Calculated properties

r2SCAN+U predicts that monoclinic NpLiClF<sub>4</sub> [C2/m] has an electrons per atom (filled shells, Np 6d) of 1.2, a band centre from the valence band top (filled shells, Np 6d) of -4.02 eV, an electrons per atom (filled shells, Np 5f) of 3.6, a band centre from the valence band top (filled shells, Np 5f) of -0.93 eV, an electrons per atom (filled shells, Cl 3p) of 5.3 and a band centre from the valence band top (filled shells, Cl 3p) of -1.40 eV.
r2SCAN+U gives monoclinic MnCoO<sub>3</sub> [C2/m] an electrons per atom (filled shells, Co 3d) of 7.2, a band centre from the valence band top (filled shells, Co 3d) of -2.84 eV, an electrons per atom (filled shells, Mn 3d) of 4.8, a band centre from the valence band top (filled shells, Mn 3d) of -4.48 eV, an electrons per atom (filled shells, O 2p) of 5.0 and a band centre from the valence band top (filled shells, O 2p) of -3.80 eV.
r²SCAN predicts that trigonal TaTiAlO<sub>6</sub> [P-31c] has an electrons per atom (filled shells, O 2p) of 5.0 and a band centre from the valence band top (filled shells, O 2p) of -2.70 eV.
r²SCAN gives monoclinic K<sub>5</sub>RbH<sub>6</sub> [C2/m] an electrons per atom (filled shells, Rb 4p) of 6.0, a band centre from the valence band top (filled shells, Rb 4p) of -10.27 eV, an electrons per atom (filled shells, K 3p) of 6.0, a band centre from the valence band top (filled shells, K 3p) of -12.95 eV, an electrons per atom (filled shells, H 1s) of 1.6 and a band centre from the valence band top (filled shells, H 1s) of -0.34 eV.
r2SCAN+rVV10 predicts that Ba2Zr3S8 [C2/m] has an electrons per atom (filled shells, Ba 5p) of 6.0, a band centre from the valence band top (filled shells, Ba 5p) of -11.88 eV, an electrons per atom (filled shells, Zr 4d) of 2.5, an electrons per atom (filled shells, S 3p) of 4.9 and a band centre from the valence band top (filled shells, S 3p) of -1.83 eV.
r2SCAN+U predicts that triclinic MgCrVP<sub>2</sub>O<sub>8</sub>F<sub>2</sub> [P1] has an electrons per atom (filled shells, O 2p) of 5.1, a band centre from the valence band top (filled shells, O 2p) of -4.34 eV, an electrons per atom (filled shells, F 2p) of 5.6 and a band centre from the valence band top (filled shells, F 2p) of -5.60 eV.
r²SCAN gives trigonal In<sub>2</sub>Mg<sub>2</sub>LaCa [P-3m1] an electrons per atom (filled shells, La 5d) of 2.5, a band centre from the Fermi level (filled shells, La 5d) of -1.66 eV, an electrons per atom (filled shells, La 4f) of 0.1, a band centre from the Fermi level (filled shells, La 4f) of -0.92 eV, an electrons per atom (filled shells, In 5s) of 1.4 and a band centre from the Fermi level (filled shells, In 5s) of -5.51 eV.
r²SCAN gives trigonal Cu<sub>2</sub>Ni<sub>2</sub>Sr<sub>3</sub>As<sub>4</sub> [P-3m1] an electrons per atom (filled shells, As 4p) of 4.4 and a band centre from the Fermi level (filled shells, As 4p) of -3.16 eV.
r²SCAN gives rhombohedral Al<sub>3</sub>ScLa<sub>2</sub> [R-3m] an electrons per atom (filled shells, Al 3p) of 2.2 and a band centre from the Fermi level (filled shells, Al 3p) of -2.08 eV.
r2SCAN+U gives monoclinic NiP<sub>5</sub>O<sub>14</sub> [P2<sub>1</sub>/c] an electrons per atom (filled shells, Ni 3d) of 8.1, a band centre from the valence band top (filled shells, Ni 3d) of -1.84 eV, an electrons per atom (filled shells, P 3p) of 1.1, a band centre from the valence band top (filled shells, P 3p) of -6.12 eV, an electrons per atom (filled shells, O 2p) of 4.9 and a band centre from the valence band top (filled shells, O 2p) of -3.35 eV.
r²SCAN gives tetragonal SnAu<sub>2</sub>Ho<sub>2</sub> [P4<sub>2</sub>/mnm] an electrons per atom (filled shells, Sn 5p) of 3.0 and a band centre from the Fermi level (filled shells, Sn 5p) of -2.79 eV.
r²SCAN gives orthorhombic Pt<sub>2</sub>ScGe [Cmcm] an electrons per atom (filled shells, Sc 3d) of 1.8, a band centre from the Fermi level (filled shells, Sc 3d) of -2.75 eV, an electrons per atom (filled shells, Pt 5d) of 9.0, a band centre from the Fermi level (filled shells, Pt 5d) of -3.84 eV, an electrons per atom (filled shells, Ge 4s) of 1.5 and a band centre from the Fermi level (filled shells, Ge 4s) of -9.73 eV.